Nb<sub>3</sub>TaCu<sub>4</sub>O<sub>12</sub> in C2 was studied in HSE06, where its average distance from Nb to its 6 nearest neighbors equals 2.003 Å and its average distance from Ta to its 6 nearest neighbors equals 1.996 Å.